CaVO<sub>5</sub>As (space group No. 4) by r2SCAN => O 2p orbital occupancy per atom 5.0, VBM-referenced center of mass of the occupied O 2p partial DOS -5.68 eV
Mn<sub>2</sub>O<sub>2</sub>H<sub>2</sub>BrCl (space group No. 156) by r²SCAN+U+rVV10 => formation energy -1.49 eV atom⁻¹
YTaO<sub>4</sub>(010) (M′-fergusonite type) with an Os(0001) overlayer by r²SCAN+rVV10 => film–substrate separation 2.13 Å
NiVTa (space group No. 74) by r2SCAN => Ta 5d partial density of states at the Fermi level per eV per Ta atom 1.03, V 3d partial density of states at the Fermi level per eV per V atom 1.31, Ni 3d partial density of states at the Fermi level per eV per Ni atom 0.70
PdP<sub>2</sub> (space group No. 205), 300 K by r2SCAN => lattice thermal conductivity 44 W m-1 K-1, isotopically pure lattice thermal conductivity 47 W m-1 K-1, κ<sub>ph</sub> with boundary scattering for 100 nm grains 17 W m-1 K-1, phononic thermal diffusivity 20 mm²/s, C<sub>V</sub> per unit volume 2.22 MJ/(m³ K), heat-capacity-weighted anharmonic phonon linewidth as a percentage of frequency 0.26
RuGe<sub>2</sub> (space group No. 12), uniaxial strain ε = +0.5% along [100] by PET-MAD-S 1.6 (machine-learned potential) => average volume per atom 15.6 A^3/atom
ZrGeO<sub>4</sub>(112)/PbTe(110) by r²SCAN+rVV10 => work of interfacial separation 0.765 J/m2, shortest interatomic distance across the interface 2.38 Å, interfacial dipole shift 0.522 eV
Mg<sub>6</sub>La<sub>2</sub>Si<sub>3</sub> (space group No. 189) by r2SCAN => bare plasma frequency ω<sub>pl</sub> 1.35 eV, √⟨v_F²⟩ 3.42 ×10⁵ m/s, interconnect figure of merit ρλ 99.9 ×10⁻¹⁶ Ω m², minimum plasma frequency 1.27 eV, maximum Drude plasma frequency 1.51 eV, ρλ product along the best axis 84.1 ×10⁻¹⁶ Ω m²
ZrHf<sub>2</sub>Ca<sub>3</sub>N<sub>6</sub> (space group No. 12) by HSE06 => calculated energy band gap 1.43 eV
InAl4PSb4 (space group R3m) by HISS => calculated min. direct gap 0.696 eV, m<sub>h</sub>* (harmonic average over directions) 0.227 mₑ
InGa2 (space group R-3m) by HSE12s => average DOS within approximately ±0.2 eV of the Fermi level 0.309 states/eV per atom, average v<sub>F</sub> 12.70 10⁵ m/s
CoSnCl6 (space group R-3) by r2SCAN => average volume per atom 22.8 A^3/atom
SnInMg<sub>2</sub>La (space group No. 63) by r2SCAN => width of the photon-energy range with hyperbolic dispersion 0.00 eV, average interband ε₂ between 800 and 2500 nm 47
VCoAsO<sub>6</sub> (space group No. 163) by HSE06 => calculated minimum direct band gap 2.27 eV
PtGeS (space group No. 198) by r2SCAN => bulk/shear modulus ratio 1.69, speed of longitudinal sound waves 5.21 km/s, speed of sound (transverse waves) 3.00 km/s, Debye-averaged speed of sound 3.33 km/s, Debye temperature 385 K, κ<sub>ph</sub>,min 0.94 W m-1 K-1
Pt<sub>3</sub>La<sub>7</sub>(10-10) surface (space group No. 186), terminated by La over 2 La by r2SCAN => surface energy per unit area 0.85 J/m2
TlTaO4 (space group P2/c) by r²SCANh => average volume per atom 12.7 A^3/atom
VMg<sub>4</sub>O<sub>5</sub> (space group No. 87), temperature: 300 by Boltzmann equation in r²SCAN+U (remark: without scattering by spins) => average lattice thermal conductivity at 300 K (r2SCAN+U) 33.3 W m-1 K-1, κ<sub>lat</sub> along the lowest-conductivity axis (T = 300 K, BTE, r²SCAN+U) 32.99 W m-1 K-1, lattice thermal conductivity anisotropy κ<sub>max</sub>/κ<sub>min</sub> at 300 K (r2SCAN+U, BTE) 1.03
SnW<sub>3</sub>S<sub>7</sub>Se (space group No. 156), neutral W-site vacancy (site 2 of 3), 36 atoms per supercell by HSE06 => average DOS within approximately ±0.4 eV of the Fermi level 0.034 states/eV per atom
RhPtSn4 (space group P4/mmm) by r2SCAN => average interband ε₂ between 800 and 2500 nm 23
WNbSiC<sub>3</sub> (space group No. 156) by r2SCAN => calculated energy band gap 0.00 eV
ordered Mg<sub>0.25</sub>Cd<sub>0.5</sub>Zn<sub>0.25</sub>Se (space group No. 160) by r²SCAN+D3(BJ) => min. optical phonon freq. at Γ (imag. as negative) 27.06 cm⁻¹, mean high-frequency relative permittivity 5.864, n<sub>avg</sub> (long-wavelength limit, mean over directions) 2.422
Cs2SrCaCl6 (space group Fm-3m) by r²SCAN+rVV10 => average partial charge on cesium by Bader partitioning 0.89 e, average partial charge on strontium by Bader partitioning 1.61 e, average partial charge on calcium by Bader partitioning 1.59 e, average partial charge on chlorine by Bader partitioning -0.83 e
Mo<sub>3</sub>Se<sub>4</sub> (space group No. 166) by HSE06 (remark: not the ground state; doubtful: it includes the strain energy of another functional's geometry) => formation energy -0.14 eV atom⁻¹
Ir<sub>2</sub>LaSb<sub>2</sub> (space group No. 129) by r2SCAN => normalized volume derivative of the magnetic moment, (V/M)(dM/dV) 4.24, incompressibility K 137 GPa
ordered Hg<sub>0.5</sub>Zn<sub>0.5</sub>Se (space group No. 33) by r²SCAN+rVV10 shifted to the HSE06 gap => RI (long-wavelength limit) 2.78, high-frequency dielectric constant ε<sub>∞</sub> 7.74, real part of the complex refractive index at 589 nm 2.91, long-wavelength birefringence 0.044, birefringence at 589 nm 0.081, direct absorption onset at α = 1 μm⁻¹ 1.12 eV
ordered Mg<sub>0.25</sub>Cd<sub>0.75</sub>S (space group No. 215), 300 K by r²SCAN+rVV10 => third-order anharmonic force in classically sampled thermal configurations as a percent of the harmonic force 22, percent 4-phonon contribution to τ⁻¹ of heat-carrying phonons 27, 100 × κ<sub>C</sub>/(κ<sub>P</sub> + κ<sub>C</sub>) 2
RuNiZr<sub>2</sub> (space group No. 123) by r2SCAN => product of resistivity and electron mean free path along the least favourable axis 20.7 ×10⁻¹⁶ Ω m²
Tb3WO6(BO3) (space group P63), N on O's site, site 6c at 0.13 0.62 0.22 by r²SCAN with HSE06 band edges => ZPL position for electron capture by a center of charge 0 2.89 eV, Franck–Condon shift for electron capture at charge 0 1.31 eV, ⟨ħω⟩ (e⁻ capture, initial q = 0) 53 meV, lower-bound estimate of the Huang–Rhys parameter S for electron trapping in charge state 0 24.6, classical NMP barrier (e⁻ capture, initial charge state 0) 0.48 eV, peak photon energy emitted if electron capture by the 0 charge state is radiative 1.58 eV
Ni<sub>5</sub>PdTe<sub>6</sub>Se<sub>2</sub> (space group No. 160) by r2SCAN => average volume per atom 21.2 A^3/atom
Ba<sub>2</sub>OTe(001)/Sr<sub>4</sub>As<sub>2</sub>O(001) by r²SCAN+rVV10 => work of interfacial separation 0.866 J/m2, shortest interatomic distance across the interface 3.35 Å, interfacial dipole shift -0.129 eV
GaIrNiLa<sub>2</sub> (space group No. 129) by r2SCAN => Ir 5d orbital occupancy per atom 8.1, iridium 5d band centre (filled states only, Fermi level at zero) -2.34 eV, Ga 4s orbital occupancy per atom 1.3, gallium 4s band centre (filled states only, Fermi level at zero) -6.55 eV, Ga 4p orbital occupancy per atom 2.3, gallium 4p band centre (filled states only, Fermi level at zero) -2.25 eV